Simulation summary

Formula, Space group, Theory, Unscreened free-carrier plasma energy ħω_p [eV], Smallest principal value of unscreened ħω_p [eV], Energy of the lowest plasmon mode [eV], Solar-weighted absorptance of an optically thick sample [%], Daylight transmittance of a 10 nm film [%], Hyperbolic window width [eV]
trigonal Co2Al2Ge, "P-3m1, #164", DFT-r2SCAN, 4.83, 3.79, 18.89, 50, 38, 0.00